DFT results

rhodium(111)/AlO2H(100) by r2SCAN+rVV10 (remark: this method failed a lab check: work of separation) -> work of separation 0.597 J/m²
ScTiCu4ZnGa (P4/mmm, no. 123) by DFT (r2SCAN) -> states at the Fermi level per eV per atom of its element (Sc 3d) 0.79, states at the Fermi level per eV per atom of its element (Ti 3d) 0.86, states at the Fermi level per eV per atom of its element (Cu 3d) 0.087, states at the Fermi level per eV per atom of its element (Zn 3d) 0.015, states at the Fermi level per eV per atom of its element (Ga 4s) 0.010, states at the Fermi level per eV per atom of its element (Ga 4p) 0.18
NiAlS2 (I212121, no. 24) by DFT (r2SCAN) -> electron effective mass 2.70 electron masses
Y6WO12 (R-3, no. 148), at 300 kelvin by DFT (r2SCAN) -> cubic forces at classical thermal displacements percent of harmonic 15, four phonon percent of heat carrying phonons scattering 8, tunnelling percent of conductivity 12
(215) Ga2Ge2Se surface (I41/amd, no. 141) by DFT (r2SCAN) -> work function 4.8 eV
Y4PdZn3 (P4/mmm, no. 123) by DFT (r2SCAN) -> colour CIELAB (L*) 74, colour CIELAB (a*) 3, colour CIELAB (b*) 4, colour CIELAB (C*) 5
Ca6Sb3As (P21/c, no. 14) by hybrid DFT (HSE06) -> calculated least direct gap 1.52 eV, calculated band gap with spin-orbit coupling 1.43 eV, calculated least direct gap with spin-orbit coupling 1.43 eV
Ag2TcI6 (R-3), sheet, 1 layer by r2SCAN+rVV10 -> cleavage energy 0.3 J/m²
Cs4SnCl6 (R-3c, no. 167) by r2SCAN+rVV10 -> nearest neighbours (Sn–Cl) 2.85 Å, nearest neighbours (Cs–Cl) 3.40 Å
TaPd2 (Immm), Pt substituting for Pd, 1 in 18 by PET-OMat-S (machine-learned potential) -> substitution energy -0.5 eV
Ni8Al (I4/mmm, no. 139) by DFT (r2SCAN) -> magnetic moment 0.4 μB per atom
Li2CaPuCl8 (P-1) by r2SCAN+U -> formation energy -2.2 eV per atom